Simulation summary

r²SCANh predicts that SrOs₂O₆ (P6₃/mcm) (remark: doubtful) has a calculated band gap of 0.3 eV.
DD-r²SCANH predicts that CrFCl₂ (Immm) (+2% biaxial strain in the (001) plane) has a calculated band gap of 4.1 eV.
r²SCAN+rVV10 gives GeS (Ama2) a calculated band gap of 0.5 eV. As measured, GeS (orthorhombic) has a band gap of 1.6 eV (indirect).
HSE06 predicts that Na3Fe(NH3)(CN)5·7H2O (P-1) has a calculated band gap of 5.5 eV.
HSE06 predicts that BaY₂PtO₅ (P4/mbm) has a calculated band gap of 4.1 eV.
HSE06 predicts that TiMoTe₃F (P3m1) has a calculated band gap of 0.8 eV.
r²SCAN+rVV10 gives KAuUTe₃ (Cmcm) a calculated band gap of 0.6 eV.
r²SCAN+rVV10 predicts that Ba2PdIn (R3m) has a calculated band gap of 0.0 eV.
HSE06 predicts that RaSi(PO4)2 (C2/m) has a calculated band gap of 7.0 eV.
HSE06 gives a random substitutional alloy of GdTi₀.₂₅Mn₀.₇₅O₃ (Pnma) a calculated band gap of 1.8 eV.
r²SCANh predicts that AgCu₂SbTe₄ (I4̄2m) has a calculated band gap of 0.2 eV.
HSE06 predicts that C₇H₈BNO₂ (P2₁2₁2₁) has a calculated band gap of 4.7 eV.
HSE06 predicts that ZrRhAs (F4̄3m) has a calculated band gap of 1.7 eV.
an optimally tuned hybrid with spin-orbit coupling predicts that Cu2MgSiTe4 (I-42m) has a calculated band gap of 1.6 eV.
r2SCAN gives Ba₂O(O₂) (P4/nmm) a calculated band gap of 1.9 eV.
HSEsol predicts that Cu₂FeGaS₄ (I4̄2m) has a calculated band gap of 1.3 eV.
PBEsol gives Zn₂Ge₂P₃Sb (C2) a calculated band gap of 0.6 eV.
DD-r²SCANH gives ordered Ga₀.₂Al₀.₈N (I4/m) (+0.5% uniaxial strain along [001]) a calculated band gap of 5.4 eV.
HSE06 predicts that hexagonal Mn3Ge (P63/mmc) (-2.25% uniaxial strain along [0001]) has a calculated band gap of 0.0 eV. Measurements on unstrained Mn3Ge (phase not stated) find a band gap of 0 eV (a metal, no gap).
PBEsol+SOC gives an ultrathin sheet of TaFeTe₂ (P3m1) (1 layer) a calculated band gap of 0.0 eV.
G0W0 with spin-orbit coupling gives Be₂Sn₃Se₃S₃Cl₄ (P2/m) a calculated band gap of 1.9 eV.
HSE06+D3 predicts that RaTl2Po2 (R-3m) has a calculated band gap of 1.1 eV.
SG4 gives PbSeS (Pmn2₁) a calculated band gap of 0.3 eV.
HSE06 gives LaTeI (Pmmn) a calculated band gap of 2.6 eV.